Computed values

When VCr2O5 (space group P-1) (element: Cr) is calculated with PBEsol+U+V, the average U value from linear response theory is 6.77 eV, the metal–ligand Hubbard ⟨V⟩ (LR) is 1.19 eV and the PBEsol+U+V d-orbital weight at the VBM is 29 %.

We ran PBEsol+U+V on Fe7Ge4O16 (space group P2/m) (element: Fe) and found that its average U value from linear response theory is 6.90 eV, its metal–ligand Hubbard ⟨V⟩ (LR) is 0.90 eV and its PBEsol+U+V d-orbital weight at the VBM is 17 %.